Compound  Symmetry  Functional  Remark  Result
CaNi4SbP2  P4/mmm  r²SCAN  -  ε2 at 0.5 eV excluding the intraband (Drude) term 54; ε2 at 0.75 eV excluding the intraband (Drude) term 28; ε2 at 1 eV excluding the intraband (Drude) term 20; ε2 at 1.25 eV excluding the intraband (Drude) term 16; ε2 at 1.5 eV excluding the intraband (Drude) term 11; ε2 at 2 eV excluding the intraband (Drude) term 12
In3MnNa3S8  R-3m  r²SCAN  -  ΔHf -1.01 eV/atom
Ba5Zn6  Cmmm  r2SCAN+rVV10  -  ωp,min over all directions 1.67 eV; ħω_p (largest principal component) 3.28 eV; intraband plasma frequency for a-axis polarisation 3.28 eV; ωp,b 1.67 eV; ωp (E ∥ c) 2.24 eV; vF (rms) 2.86 10⁵ m/s
FeCaBaN2  C2/m  r²SCAN  without LO-TO splitting  highest optical phonon frequency at Γ 612 cm^-1
GeH3SCl3  Cm  r2SCAN+rVV10  -  VB1–VB2 splitting 2.31 eV
AgPt3  P-6m2  r2SCAN+rVV10  -  ΔHf 0.01 eV/atom
Fe5Ge2Si  Fmmm  PET-OMat-S (machine-learned potential)  not the ground state  volume per atom 11.3 Å3/atom
rutile RuO2  -  PBE0  in its own antiferromagnetic order  magnetization M 0.00 μB per atom